Calculated properties

1. Cu3InSnBi in R3: GGA-PBEsol volume of the unit cell (hexagonal axes, 18 atoms) 347.9 Å³, volume per atom 19.33 Å³